First-principles data

* Ag2In8Ga (C2/m): r²SCAN states at the Fermi level per eV per atom of its element (Ag 4d) 0.046, states at the Fermi level per eV per atom of its element (In 5s) 0.097, states at the Fermi level per eV per atom of its element (In 5p) 0.32, states at the Fermi level per eV per atom of its element (Ga 4s) 0.067, states at the Fermi level per eV per atom of its element (Ga 4p) 0.23
* Ta6MoIr (I4/mmm): r²SCAN states at the Fermi level per eV per atom of its element (Ta 5d) 0.43, states at the Fermi level per eV per atom of its element (Mo 4d) 0.35, states at the Fermi level per eV per atom of its element (Ir 5d) 0.19
* MgZn2In (Amm2): r²SCAN states at the Fermi level per eV per atom of its element (Zn 3d) 0.007, states at the Fermi level per eV per atom of its element (In 5s) 0.097, states at the Fermi level per eV per atom of its element (In 5p) 0.34
* ScTiCo (P4/nmm): r²SCAN states at the Fermi level per eV per atom of its element (Sc 3d) 1.41, states at the Fermi level per eV per atom of its element (Ti 3d) 1.23, states at the Fermi level per eV per atom of its element (Co 3d) 0.67
* CoTi6N4 (Cmcm): r²SCAN states at the Fermi level per eV per atom of its element (Co 3d) 0.68, states at the Fermi level per eV per atom of its element (Ti 3d) 0.65, states at the Fermi level per eV per atom of its element (N 2p) 0.082
* Sr3BiFe2O9 (P-3m1): r2SCAN+U states at the Fermi level per eV per atom of its element (Sr 4d) 0.001, states at the Fermi level per eV per atom of its element (Bi 6s) 0.025, states at the Fermi level per eV per atom of its element (Bi 6p) 0.010, states at the Fermi level per eV per atom of its element (Fe 3d) 0.11, states at the Fermi level per eV per atom of its element (O 2p) 0.075
* PdPtCu4 (F-43m): r²SCAN states at the Fermi level per eV per atom of its element (Pd 4d) 0.29, states at the Fermi level per eV per atom of its element (Pt 5d) 0.34, states at the Fermi level per eV per atom of its element (Cu 3d) 0.095
* Ti3Cu5 (Fmmm): r²SCAN states at the Fermi level per eV per atom of its element (Ti 3d) 1.29, states at the Fermi level per eV per atom of its element (Cu 3d) 0.14
* NdCrAsO (P4/nmm): r²SCAN states at the Fermi level per eV per atom of its element (Nd 5d) 0.080, states at the Fermi level per eV per atom of its element (Cr 3d) 1.10, states at the Fermi level per eV per atom of its element (As 4s) 0.015, states at the Fermi level per eV per atom of its element (As 4p) 0.50, states at the Fermi level per eV per atom of its element (O 2p) 0.034
* Ni2RhPd (I4/mmm): r²SCAN states at the Fermi level per eV per atom of its element (Ni 3d) 1.19, states at the Fermi level per eV per atom of its element (Rh 4d) 0.87, states at the Fermi level per eV per atom of its element (Pd 4d) 0.60
* Sr2Pd6AlAs (R-3m): r²SCAN states at the Fermi level per eV per atom of its element (Sr 4d) 0.053, states at the Fermi level per eV per atom of its element (Pd 4d) 0.11, states at the Fermi level per eV per atom of its element (Al 3p) 0.047, states at the Fermi level per eV per atom of its element (As 4s) 0.001, states at the Fermi level per eV per atom of its element (As 4p) 0.17
* ScAgAu3 (Cm): r²SCAN states at the Fermi level per eV per atom of its element (Sc 3d) 0.67, states at the Fermi level per eV per atom of its element (Ag 4d) 0.031, states at the Fermi level per eV per atom of its element (Au 5d) 0.046
* Ag2ZnGa (Imm2): r²SCAN states at the Fermi level per eV per atom of its element (Ag 4d) 0.047, states at the Fermi level per eV per atom of its element (Zn 3d) 0.006, states at the Fermi level per eV per atom of its element (Ga 4s) 0.096, states at the Fermi level per eV per atom of its element (Ga 4p) 0.37
* Hf6CoSb2 (P-62m): r²SCAN states at the Fermi level per eV per atom of its element (Hf 5d) 0.62, states at the Fermi level per eV per atom of its element (Co 3d) 0.65, states at the Fermi level per eV per atom of its element (Sb 5s) 0.004, states at the Fermi level per eV per atom of its element (Sb 5p) 0.043
* ZrPd6Pt5 (Immm): r²SCAN states at the Fermi level per eV per atom of its element (Zr 4d) 0.25, states at the Fermi level per eV per atom of its element (Pd 4d) 0.90, states at the Fermi level per eV per atom of its element (Pt 5d) 1.24
* V6Mo5Sb (Immm): r²SCAN states at the Fermi level per eV per atom of its element (V 3d) 0.65, states at the Fermi level per eV per atom of its element (Mo 4d) 0.33, states at the Fermi level per eV per atom of its element (Sb 5s) 0.029, states at the Fermi level per eV per atom of its element (Sb 5p) 0.23
* Sr2MgAg4Al3 (P-4m2): r²SCAN states at the Fermi level per eV per atom of its element (Sr 4d) 0.72, states at the Fermi level per eV per atom of its element (Ag 4d) 0.072, states at the Fermi level per eV per atom of its element (Al 3p) 0.92
* MnCuAu2 (Pmmn): r²SCAN states at the Fermi level per eV per atom of its element (Mn 3d) 0.38, states at the Fermi level per eV per atom of its element (Cu 3d) 0.083, states at the Fermi level per eV per atom of its element (Au 5d) 0.083
* Pd2IrS2 (Ibam): r²SCAN states at the Fermi level per eV per atom of its element (Ir 5d) 0.41, states at the Fermi level per eV per atom of its element (Pd 4d) 0.34, states at the Fermi level per eV per atom of its element (S 3p) 0.26
* orthorhombic MnAl6: r²SCAN states at the Fermi level per eV per atom of its element (Mn 3d) 0.78, states at the Fermi level per eV per atom of its element (Al 3p) 0.15
* Ba2ZnAl4Ge3 (P-4m2): r²SCAN states at the Fermi level per eV per atom of its element (Ba 5d) 0.26, states at the Fermi level per eV per atom of its element (Zn 3d) 0.007, states at the Fermi level per eV per atom of its element (Al 3p) 0.22, states at the Fermi level per eV per atom of its element (Ge 4s) 0.054, states at the Fermi level per eV per atom of its element (Ge 4p) 0.11
* Hf2Ni2Pt (P4/mbm): r²SCAN states at the Fermi level per eV per atom of its element (Hf 5d) 0.92, states at the Fermi level per eV per atom of its element (Ni 3d) 0.39, states at the Fermi level per eV per atom of its element (Pt 5d) 0.18
* Nb5Te8 (C2/m): r2SCAN+rVV10 states at the Fermi level per eV per atom of its element (Nb 4d) 0.60, states at the Fermi level per eV per atom of its element (Te 5s) 0.006, states at the Fermi level per eV per atom of its element (Te 5p) 0.15
* ScSnTe3 (P21/m): r2SCAN+rVV10 states at the Fermi level per eV per atom of its element (Sc 3d) 0.26, states at the Fermi level per eV per atom of its element (Sn 5s) 0.54, states at the Fermi level per eV per atom of its element (Sn 5p) 0.086, states at the Fermi level per eV per atom of its element (Te 5s) 0.010, states at the Fermi level per eV per atom of its element (Te 5p) 0.59
* Eu3VO6 (Cmc21): r²SCAN states at the Fermi level per eV per atom of its element (Eu 5d) 0.074, states at the Fermi level per eV per atom of its element (Eu 4f) 2.74, states at the Fermi level per eV per atom of its element (V 3d) 0.59, states at the Fermi level per eV per atom of its element (O 2p) 0.089
* NbPdPt (Cmcm): r²SCAN states at the Fermi level per eV per atom of its element (Nb 4d) 0.75, states at the Fermi level per eV per atom of its element (Pd 4d) 0.22, states at the Fermi level per eV per atom of its element (Pt 5d) 0.21
* Ca2Ni3IrGe4 (P-4m2): r²SCAN states at the Fermi level per eV per atom of its element (Ca 3d) 0.28, states at the Fermi level per eV per atom of its element (Ni 3d) 0.41, states at the Fermi level per eV per atom of its element (Ir 5d) 0.45, states at the Fermi level per eV per atom of its element (Ge 4s) 0.022, states at the Fermi level per eV per atom of its element (Ge 4p) 0.31
* La3Rh4Ge4 (I-43m): r²SCAN states at the Fermi level per eV per atom of its element (La 5d) 1.06, states at the Fermi level per eV per atom of its element (La 4f) 0.067, states at the Fermi level per eV per atom of its element (Rh 4d) 0.86, states at the Fermi level per eV per atom of its element (Ge 4s) 0.019, states at the Fermi level per eV per atom of its element (Ge 4p) 0.32
* La3Si3Cl2 (C2/m): r2SCAN+rVV10 states at the Fermi level per eV per atom of its element (La 5d) 0.46, states at the Fermi level per eV per atom of its element (La 4f) 0.084, states at the Fermi level per eV per atom of its element (Si 3p) 0.15, states at the Fermi level per eV per atom of its element (Cl 3p) 0.021
* Zr3FeN (Cmcm): r²SCAN states at the Fermi level per eV per atom of its element (Zr 4d) 0.66, states at the Fermi level per eV per atom of its element (Fe 3d) 0.89, states at the Fermi level per eV per atom of its element (N 2p) 0.070
* Sc2NiB6 (Pbam): r²SCAN states at the Fermi level per eV per atom of its element (Sc 3d) 0.46, states at the Fermi level per eV per atom of its element (Ni 3d) 0.89, states at the Fermi level per eV per atom of its element (B 2p) 0.17
* MgNi5Ga2 (I4/mmm): r²SCAN states at the Fermi level per eV per atom of its element (Ni 3d) 0.62, states at the Fermi level per eV per atom of its element (Ga 4s) 0.042, states at the Fermi level per eV per atom of its element (Ga 4p) 0.25